DFT results

r²SCAN+rVV10 predicts that Nb3Rh2As2 (C2/m) has a unit cell volume of 444.1 Å³, a number of atoms in the cell of 28 and a volume per atom of 15.86 Å³.

r²SCAN gives In4Al4NAs7 (R3m) a conventional cell volume (hexagonal axes) of 1144 Å³, a number of formula units Z of 3 and a volume per atom of 23.84 Å³.

r²SCAN+D3(BJ)-ATM predicts that Ca2AuSb (I4/mmm) has a cell volume of 206.1 Å³ and a number of formula units Z of 2.

HSE predicts that Na6H2ClF3 (Cm) has a conventional cell volume (Z = 2) of 352.5 Å³.

r²SCAN gives Ba3PbNd8Pd4O20 (P1) a unit-cell volume (Z = 1) of 541.8 Å³ and a volume per atom of 15.05 Å³.

r²SCAN predicts that RhIr (R-3m) has a conventional cell volume (hexagonal axes, Z = 3) of 83.70 Å³.

r²SCAN predicts that GdNpO5 (C2/c) has a unit-cell volume of 441.8 Å³ and a number of atoms in the cell of 28.

RPBE gives LuFe2O4 (R-3m) a unit-cell volume (hexagonal axes, 21 atoms) of 266.1 Å³.

r²SCAN gives O3-LiFeO2 a unit cell volume (hexagonal axes) of 108.6 Å³ and a number of formula units Z of 3.

r²SCAN predicts that Sc4Pd2Ag (R-3m) has a unit-cell volume (hexagonal axes) of 424.6 Å³, a number of atoms in the cell of 21 and a volume per atom of 20.22 Å³.

PET-OMat-S (machine-learned potential) predicts that TiMoN2 (P-3m1) has a volume of the unit cell of 39.67 Å³ and a number of atoms in the cell of 4.

GGA-PBEsol gives CaRhH3 (Pm-3m) a unit cell volume of 47.25 Å³, a number of formula units Z of 1 and a volume per atom of 9.450 Å³.

MACE-MPA-0 (machine-learned potential) gives Cu2GaFeS4 (C2) a conventional cell volume (Z = 2) of 300.8 Å³.

HSE predicts that CaLaMg4 (Immm) has a volume of the conventional unit cell of 356.9 Å³ and a number of atoms in the cell of 12.

GGA-PBE gives Hf5CN4 (R-3m) a unit cell volume (hexagonal axes) of 355.5 Å³ and a number of atoms in the cell of 30.

r²SCAN gives MgCu2-type ZrZn2 a conventional cell volume (Z = 8) of 397.7 Å³.